When MgHg5Te6 (P3m1) is calculated with GGA-PBEsol, the unit-cell volume (12 atoms) is 412.5 Å³. When MoCuAl (Fmmm) is calculated with SevenNet-0 (machine-learned potential) (remark: doubtful: it relaxed to a cell whose proportions differ from the given one's by over 8%), the unit-cell volume is 357.3 Å³, the number of atoms in the cell is 24 and the volume per atom is 14.89 Å³.